When Sc$_{4}$As$_{3}$Se [Cmmm, orthorhombic] is calculated with r²SCAN, the plasma energy (a) is 3.8 eV, the plasma energy (b) is 3.8 eV and the plasma energy (c) is 3.9 eV.
When intermetallic CrMn$_{2}$ [P$\bar{3}$m1, trigonal] is calculated with r²SCAN, the states at the Fermi level per eV per atom of its element (Cr 3d) is 0.47 and the states at the Fermi level per eV per atom of its element (Mn 3d) is 0.48.
When electrons in 3R-LaCuO$_{2}$ is calculated with PBEsol on HSE06 bands (remark: Along at least one direction, the mobility isn't converged; The power factor isn't converged with the carriers' mesh of wavevectors), the conductivity mass at 300 K (a) is 0.63 m_e and the conductivity mass at 300 K (c) is 0.94 m_e.
We ran r²SCAN+U on Ba$_{8}$ScCr$_{7}$F$_{40}$ (barium scandium chromium fluoride) [P1, triclinic] and found that its volume is 14.1 Å³/atom.